DFT results

Q: What does r²SCAN+rVV10 give for trigonal CaZn2As2 (10-11) on tetragonal Ca2ZnN2 (110)?
A: The work of separation W_sep is 0.862 J/m^2, the closest atomic contact across the interface is 2.06 Å and the interface dipole Δ is 0.798 eV.

Q: What does r²SCAN+D4 give for Ba6Te2S3Se (space group C2)?
A: The average ε_∞ is 4.814 and the orientationally averaged refractive index in the long-wavelength limit is 2.194.

Task: estimate the r²SCAN+U+rVV10 result for LiWCl6 (space group P1).
Answer: E_hull 0.0 meV per atom and density 3.58 g/cc

Q: What does HSE06 give for Sr2Mn2BiSbH2 (space group P4mm)?
A: The site magnetic moment (max.) is 4.41 μ_B and the J_s is 0.00 T.